Computed values

Within r²SCAN, Y6C2O3N [C2/m] is found to have an elastic constant (C11) of 300 GPa, an elastic constant (C12) of 77.0 GPa, an elastic constant (C13) of 77.6 GPa, an elastic constant (C22) of 300 GPa, an elastic constant (C23) of 78.0 GPa and an elastic constant (C33) of 271 GPa.
Within r²SCAN+rVV10, SrNb4O6(001) (P4/mmm) on an InPS4(100) (I-4) substrate (remark: this method failed a lab check: work of separation) is found to have a work of separation of 1.24 J/m².
TlCdCl2F [P21/m] was studied in r²SCAN+rVV10, where its computed layer band gap equals 4.33 eV and its computed layer band gap with spin-orbit coupling equals 4.26 eV.
Within MACE-MPA-0 (machine-learned potential), Y2BiO2 [I4/mmm] (under uniaxial strain of +2.4% in the [100] direction) is found to have an energy relative to the unstrained cell of 2.387 meV/atom and a uniaxial stress, positive in tension of 1.594 GPa.
Within r²SCAN, Hf3Zn3Al [Imm2] is found to have a resistivity times mean free path along worst axis of 44.4 ×10⁻¹⁶ Ω m².
Within r²SCAN, B6TeO12 [R-3] is found to have a magnetic moment of 0.00 μB per atom.
F on Se's site in Cu2MgSiSeS3 [Cm] was studied in r²SCAN with HSE06 band edges, where its transition level above valence band (+1/-1) equals 1.68 eV and its transition level below conduction band (+1/-1) equals 1.01 eV.
RbSb(AsO4)2 [R-3] was studied in r²SCAN, where its formation energy equals -1.53 eV per atom.
Sr2Mg6In3 [P-62m] was studied in r²SCAN, where its resistivity times mean free path along worst axis equals 34.0 ×10⁻¹⁶ Ω m².
Within rev-vdW-DF2, CuS2TaO7 [Cmcm] is found to have a volume of 13.1 Å³ per atom.
Within r²SCAN+rVV10 with HSE06 band edges, an Au(100) (Fm-3m) contact to SrBi2O4(100) (C2/m) (remark: this method failed a lab check: a barrier's change between two metals on one substrate) is found to have an electron barrier of 1.80 eV and a hole barrier of 1.74 eV.
Ba2PI [R-3m] was studied in PET-OMat-S (machine-learned potential), where its volume equals 41.4 Å³ per atom.